Bi6Ti3MoO18 in P1 was studied in r²SCAN, where its unit-cell volume equals 367.9 Å³, its number of atoms in the cell equals 28 and its volume per atom equals 13.14 Å³.